Simulation summary

1. orthorhombic TaReGe (space group Pnma): GGA-PBE conventional cell volume 195.4 Å³, number of atoms in the cell 12
2. triclinic Na$_8$CmO$_6$ (space group P-1): r2SCAN meta-GGA conventional cell volume (15 atoms) 204.1 Å³, volume per atom 13.61 Å³
3. hexagonal KScO$_2$ (space group P6$_3$/mmc): r2SCAN meta-GGA conventional cell volume (8 atoms) 109.0 Å³
4. rhombohedral KSnP (space group R-3m): HSEsol conventional cell volume (hexagonal axes) 514.3 Å³, number of atoms in the cell 18, volume per atom 28.57 Å³
5. cubic KF (space group Fm-3m): HSE06 hybrid DFT conventional cell volume (Z = 4) 155.5 Å³
6. Cu5TeS4 (space group Pm): r2SCAN meta-GGA conventional cell volume (20 atoms) 367.4 Å³, volume per atom 18.37 Å³
7. tetragonal Fr$_3$LaF$_6$ (space group I4/m): PET-MAD-S 1.6+D3(BJ) (machine-learned potential) conventional cell volume (20 atoms) 535.6 Å³
8. cubic BaTiO$_3$ (space group Pm-3m): r2SCAN meta-GGA conventional cell volume 63.70 Å³, number of formula units Z 1, volume per atom 12.74 Å³
9. MgI2 (space group P63mc): PBEsol+D3 conventional cell volume (6 atoms) 199.8 Å³, volume per atom 33.30 Å³
10. tetragonal CaPd$_2$GeSi (space group I4mm): GGA-PBEsol conventional cell volume (Z = 2) 176.6 Å³
11. cubic MgIr$_2$Si (space group Fm-3m): SevenNet-l3i5 (machine-learned potential) conventional cell volume 219.9 Å³, number of formula units Z 4
12. orthorhombic H$_5$O$_2$F (space group P2$_1$2$_1$2): r2SCAN meta-GGA conventional cell volume 119.7 Å³, number of atoms in the cell 16
13. tetragonal Rb$_3$Ag$_2$Br$_7$ (space group I4/mmm): r2SCAN+rVV10 conventional cell volume 773.0 Å³, number of atoms in the cell 24
14. triclinic C$_{13}$H$_8$Br$_2$ClN$_3$O$_2$ (space group P-1): r2SCAN+rVV10 conventional cell volume 674.5 Å³, number of atoms in the cell 58
15. cubic GaAlO$_3$ (space group Pm-3m): GGA-PBEsol conventional cell volume (5 atoms) 48.08 Å³
16. tetragonal SnCuO$_2$ (space group P4mm): PBE+D3(BJ) conventional cell volume 62.22 Å³, number of formula units Z 1, volume per atom 15.55 Å³
17. monoclinic PtIrF$_8$ (space group P2$_1$): GGA-PBE conventional cell volume 349.2 Å³, number of formula units Z 2
18. SrIn2Bi (space group Pmmn): r2SCAN meta-GGA conventional cell volume 257.9 Å³, number of formula units Z 2
19. orthorhombic Sr$_2$Bi$_2$Se$_5$ (space group Pnma): r2SCAN+rVV10 conventional cell volume (36 atoms) 1057 Å³
20. Sc5Se4 (space group I4/m): r2SCAN meta-GGA conventional cell volume 418.1 Å³, number of formula units Z 2
21. orthorhombic Ag$_4$InSn$_2$Sb (space group Pmm2): GGA-PBEsol conventional cell volume 169.7 Å³, number of atoms in the cell 8
22. rhombohedral LiBaB$_9$O$_{15}$ (space group R-3c): AM05 conventional cell volume (hexagonal axes, 156 atoms) 1828 Å³
23. cubic ordered In$_{0.75}$Ga$_{0.25}$P (space group P-43m): PET-MAD-S 1.6 (machine-learned potential) conventional cell volume (8 atoms) 194.0 Å³
24. NaCu4Sb2 (space group R-3m): rev-vdW-DF2 conventional cell volume (hexagonal axes, Z = 3) 399.2 Å³, volume per atom 19.01 Å³
25. K2LaIO6 (space group P63/mmc): r2SCAN meta-GGA conventional cell volume 309.4 Å³, number of atoms in the cell 20, volume per atom 15.47 Å³
26. orthorhombic Rh$_3$PdGa$_2$ (space group Pmc2$_1$): r2SCAN meta-GGA conventional cell volume (12 atoms) 167.0 Å³
27. monoclinic ZrVO$_4$F (space group C2/m): GGA-PBEsol conventional cell volume 374.8 Å³, number of formula units Z 4
28. trigonal Co$_3$Ru$_4$Cu$_5$ (space group P3m1): SevenNet-0 (machine-learned potential) conventional cell volume 150.4 Å³, number of atoms in the cell 12
29. KBaBiTeO6 (space group R3): r2SCAN meta-GGA conventional cell volume (hexagonal axes, 30 atoms) 455.7 Å³, volume per atom 15.19 Å³
30. tetragonal Na$_2$MgI$_4$ (space group I4/mmm): PET-MAD-S 1.6 (machine-learned potential) conventional cell volume 535.5 Å³, number of atoms in the cell 14
31. orthorhombic Sc$_2$InN$_3$ (space group Cmcm): r2SCAN meta-GGA conventional cell volume (Z = 4) 283.5 Å³
32. Ta5NbN3 (space group Cm): MACE-MPA-0 (machine-learned potential) conventional cell volume (18 atoms) 244.9 Å³